First-principles data

YAgSn in P63mc
functional: HSE06 + spin-orbit coupling
σ/τ (undoped, 300 K): 73 ×10¹⁸ per Ω m s
σ/τ (undoped, 600 K): 73 ×10¹⁸ per Ω m s
σ/τ (undoped, 900 K): 74 ×10¹⁸ per Ω m s

KPbCeBr6 in P-31c
functional: r2SCAN+U
zz component of the Br electric-field-gradient tensor in its principal axis system: -10.4 ×10²¹ V/m²
quadrupole asymmetry parameter for bromine: 0.63
magnitude of e²qQ/h at the Br site: 77.3 MHz
highest Br NQR frequency: 41.2 MHz

Ca3Ir6P5 in Pmmn
functional: DFT-r2SCAN
enthalpy of formation: -0.91 eV atom⁻¹

Ta3W2 in I4/mmm, neutral hydrogen in an interstitial position, 25-atom cell
functional: LAK
D(E) averaged from about 0.4 eV below to about 0.4 eV above EF: 0.796 states/eV per atom

Mg6IrGa2 in P-62m
functional: DFT-r2SCAN
enthalpy of formation: -0.25 eV atom⁻¹

TaPd4Pt in C2/m
functional: DFT-r2SCAN
interband contribution to ε2 at 0.5 eV: 82
interband contribution to ε2 at 0.75 eV: 61
interband contribution to ε2 at 1 eV: 45
interband contribution to ε2 at 1.25 eV: 33
interband contribution to ε2 at 1.5 eV: 28
interband contribution to ε2 at 2 eV: 27

NbS3-I in P-1, (001) surface, ending in 2 S over 2 S and Nb, from the bulk band edges
functional: r2SCAN+rVV10
conduction band minimum below the vacuum level: 4.55 eV

Mn5Ni in P-62m
functional: MACE-MPA-0 (machine-learned potential)
remark: without LO-TO splitting
highest-frequency Γ mode without LO–TO splitting: 223 cm^-1